Mn2CrTi2N5 in Cm | r²SCAN+rVV10 | unit-cell volume (Z = 2) 204.4 Å³ | volume per atom 10.22 Å³